CaPt₅ in P6/mmm was studied in DFT-r2SCAN, where its cell volume equals 108.8 Å³ and its number of atoms in the cell equals 6.
Within DFT-PBEsol, InGaBAlP₄ in Pm is found to have a volume of the conventional unit cell of 152.3 Å³, a number of formula units Z of 1 and a volume per atom of 19.04 Å³.
Sn₄SF₆ in R3 was studied in r²SCAN+rVV10, where its cell volume V (hexagonal axes) equals 621.4 Å³ and its number of atoms in the cell equals 33.
Within WC, Ge₉Si₇ in Pm is found to have a unit cell volume of 351.0 Å³ and a number of formula units Z of 1.